Simulation summary

Formula & Space group & System & Theory & Result \\
\hline
rhombohedral Cr2BiAcO6 & R3, #146 & - & r2SCAN+U shifted to the HSE06 gap & static refractive index n(0) 2.34; high-frequency dielectric constant 5.46; index of refraction n for 589 nm light 2.42; birefringence Δn at long wavelengths 0.044; 589 nm birefringence 0.052; Abbe number V_d 23 \\
tetragonal PbBa4O5 & I4, #79 & biaxially strained by +2% in the (001) plane & r2SCAN meta-GGA & atomic volume 21.2 Å³ per atom \\